DFT results

Task: estimate the PBEsol result for BrCClN2Sr2 (space group Cm, monoclinic).
Answer: atomic volume 21.5 Å^3/atom